DFT results

r²SCAN run on Mg2Cu3Al (#194) finished: distance to the convex hull = 0.0 meV/atom, cohesive energy = 3.35 eV per atom, DOS at the Fermi level = 0.27 per eV per atom, Sommerfeld parameter γ from the bare DOS at EF = 3.78 mJ/(mol K²), mass per unit volume = 5.05 g/cm³
r²SCAN+rVV10 run on Y8Sb3Te4S (#166) finished: distance to the convex hull = 36 meV/atom, cohesive energy = 5.12 eV per atom, DOS at the Fermi level = 0.36 per eV per atom, Sommerfeld parameter γ from the bare DOS at EF = 13.8 mJ/(mol K²), mass per unit volume = 5.95 g/cm³, ΔEf with SOC = -1.601 eV per atom
r²SCAN run on Na2Ce2CrS6 (C2/m) finished: distance to the convex hull = 90 meV/atom, cohesive energy = 4.55 eV per atom, DOS at the Fermi level = 0.92 per eV per atom, Sommerfeld parameter γ from the bare DOS at EF = 23.8 mJ/(mol K²), mass per unit volume = 3.57 g/cm³
PBEsol+DMFT run on VS2 (R3m), -3.6% uniaxial strain along [1-100], other dimensions held finished: electronic heat capacity coefficient = 10.248 mJ/(mol K²)
PBEsol+DMFT run on CrGa (#129) finished: electronic heat capacity coefficient = 2.956 mJ/(mol K²)
r²SCAN+rVV10 run on a-Si0.86Y0.14O0.397N1.022 (remark: a learned potential made the glass) finished: vibrational entropy (300 K) = 1.46 k_B per atom, ZPVE = 104 meV/atom
r²SCAN run on Nb3V8Sn (#156) finished: distance to the convex hull = 53 meV/atom, cohesive energy = 5.04 eV per atom, DOS at the Fermi level = 0.86 per eV per atom, Sommerfeld parameter γ from the bare DOS at EF = 24.4 mJ/(mol K²), mass per unit volume = 7.34 g/cm³, ΔEf with SOC = -0.041 eV per atom
r²SCAN run on Y2Ga2Si (#12) finished: distance to the convex hull = 76 meV/atom, cohesive energy = 4.47 eV per atom, DOS at the Fermi level = 0.47 per eV per atom, Sommerfeld parameter γ from the bare DOS at EF = 5.55 mJ/(mol K²), mass per unit volume = 5.38 g/cm³
r²SCAN+DMFT at 600 K with a fixed double counting run on Ti4MnAl3 (#123), double counting: fixed, bands: r2scan, kelvin: 600 finished: relative DMFT spectral weight of the magnetic ions at the poorer gap edge (taken as 0 for no gap or a gap set by a wide band) = 0.00 %, electronic heat capacity coefficient by DMFT = 56.8 mJ/(mol K²)
r²SCAN run on Li5Au5Ge2 (#166) finished: distance to the convex hull = 4 meV/atom, cohesive energy = 3.18 eV per atom, DOS at the Fermi level = 0.28 per eV per atom, Sommerfeld parameter γ from the bare DOS at EF = 7.8 mJ/(mol K²), mass per unit volume = 9.75 g/cm³, ΔEf with SOC = -0.453 eV per atom
r²SCAN run on Ta4FeAs (#124) finished: distance to the convex hull = 79 meV/atom, cohesive energy = 6.78 eV per atom, DOS at the Fermi level = 0.62 per eV per atom, Sommerfeld parameter γ from the bare DOS at EF = 8.82 mJ/(mol K²), mass per unit volume = 14.55 g/cm³, ΔEf with SOC = -0.229 eV per atom
r²SCAN+U run on ZnCoSi2O6 (#15) finished: vib. entropy (50 K) = 9 J/(mol K), vib. entropy (100 K) = 37 J/(mol K), vib. entropy (200 K) = 103 J/(mol K), vib. entropy (298 K) = 162 J/(mol K), vib. entropy (600 K) = 299 J/(mol K), vib. entropy (1000 K) = 416 J/(mol K)